Computed values

rVV10 run on SiH3Br in Cmc21, at 4 GPa finished: lowest optical-branch frequency at the BZ center (negative for an imaginary mode) = 56.11 cm⁻¹
MACE-MPA-0+D3(BJ) (machine-learned potential) run on BeCd2O3 in Imm2, No. 44 finished: lowest optical-branch frequency at the BZ center (negative for an imaginary mode) = 67.03 cm⁻¹
r2SCAN run on Ga2Al3P3As2 in R3m finished: lowest optical-branch frequency at the BZ center (negative for an imaginary mode) = 53.74 cm⁻¹
PBEsol run on ZrAuCuIn in F-43m, No. 216 finished: lowest optical-branch frequency at the BZ center (negative for an imaginary mode) = 103.6 cm⁻¹, electron-phonon coupling constant λ = 0.495, mean free path of electrons at 300 K = 5.243 nm
SevenNet-0 (machine-learned potential) run on MnNi2Ga in P4/mmm (remark: doubtful: it relaxed to a cell whose proportions differ from the given one's by over 8%) finished: lowest optical-branch frequency at the BZ center (negative for an imaginary mode) = 94.90 cm⁻¹
Stillinger-Weber (force field) run on Cd3ZnSeTe3 in R3m, No. 160, -0.75% biaxial strain parallel to (10-10) finished: lowest optical-branch frequency at the BZ center (negative for an imaginary mode) = 39.58 cm⁻¹
r2SCAN run on Ti4Mg3 in P6/mmm, No. 191 finished: lowest optical-branch frequency at the BZ center (negative for an imaginary mode) = 40.33 cm⁻¹
SevenNet-l3i5 (machine-learned potential) run on PdTe2 in P-3m1, -1% uniaxial strain along [11-20] finished: lowest optical-branch frequency at the BZ center (negative for an imaginary mode) = 71.47 cm⁻¹